Calculated properties

Fe3InGaO6 (P1, No. 1)
functional: r2SCAN+U
volume of the conventional unit cell (11 atoms): 133.3 Å³

MgAl6O10 (Cm, No. 8)
functional: r2SCAN
volume of the conventional unit cell: 1266 Å³
number of atoms in the cell: 136

SrNiZnGa (R3m, No. 160)
functional: PBEsol
volume of the conventional unit cell (hexagonal axes): 247.8 Å³
number of atoms in the cell: 12
volume per atom: 20.65 Å³

ZrSi6C7 (R3m)
functional: PBE
volume of the conventional unit cell (hexagonal axes, Z = 3): 474.0 Å³

Ba2SrTeS2 (Cm, No. 8)
functional: r2SCAN
volume of the conventional unit cell: 832.4 Å³
number of atoms in the cell: 24

Sn4AsI2Br3 (C2/m)
functional: HSE06
volume of the conventional unit cell: 714.1 Å³
number of atoms in the cell: 20

Mg6CuSb (Amm2, No. 38)
functional: r2SCAN
volume of the conventional unit cell: 340.3 Å³
number of atoms in the cell: 16
volume per atom: 21.27 Å³

Ca2Nd2Sn2O (I4/mmm, No. 139)
functional: PBEsol
volume of the conventional unit cell: 383.0 Å³
number of formula units Z: 2

MnRu3Ga4 (P4/mmm, No. 123)
functional: HSE06
remark: doubtful
volume of the conventional unit cell: 112.3 Å³
number of atoms in the cell: 8
volume per atom: 14.04 Å³

AuGa (Pnma, No. 62)
functional: PET-OMAD-S (machine-learned potential)
volume of the conventional unit cell (Z = 4): 138.6 Å³

WVO4 (Cmmm, No. 65)
functional: MACE-MPA-0 (machine-learned potential)
remark: not the ground state; doubtful: it relaxed to a cell whose proportions differ from the given one's by over 8%
volume of the conventional unit cell: 138.6 Å³
number of atoms in the cell: 12

Li2Pb2S3 (C2/m)
functional: PBEsol
volume of the conventional unit cell: 310.4 Å³
number of formula units Z: 2